Calculated properties

Within r2SCAN, CsTlSiF6 [P312] is found to have an energy above hull (E_hull) of 65 meV/atom, an atomisation energy per atom of 4.50 eV atom⁻¹, a mass density of 4.28 g/cm³ and a formation enthalpy with spin-orbit coupling of -3.064 eV atom⁻¹. Sr2Ag4AlSn3 [No. 115] was studied in r2SCAN, where its Re(ε) at 633 nm equals -8.6 and its ε2 at 633 nm equals 9.8. SrPdCuSb2 [No. 119] was studied in r2SCAN, where its electronic density of states N(EF) with SO coupling equals 0.25 per eV per atom. Within r2SCAN+rVV10, C18H14Cl2N2Pt [No. 15] is found to have a N 2p orbital occupancy per atom of 3.5, a DOS-weighted average of E − E_VBM over occupied N 2p states of -6.01 eV, a H 1s orbital occupancy per atom of 0.7, a DOS-weighted average of E − E_VBM over occupied H 1s states of -6.30 eV, a Pt 5d orbital occupancy per atom of 8.5 and a DOS-weighted average of E − E_VBM over occupied Pt 5d states of -1.71 eV.